orthorhombic Ni₂O₅S₇Ta₄ [#38] was studied in optB88-vdW (remark: another spin order may be lower), where its net moment per formula unit equals 0.92 μB.

Within HSEsol, orthorhombic GeMg₃₁S₈Te₂₄ [#35] is found to have a net moment of 0.00 μB/formula unit.

hexagonal As₄CaRh₆ [#187] was studied in r2SCAN meta-GGA, where its net moment per formula unit equals 0.00 μB.

CuMg2InS4 [Pmn21] was studied in r2SCAN+rVV10, where its magnetic moment equals 0.00 μB per formula unit.